First-principles data

| Formula | Symmetry | Method | Harmonic average of the effective mass of holes over crystal directions [m_0] |
|---|---|---|---|
| RbInTe2 | I4/mcm | r2SCAN+rVV10 | 0.698 |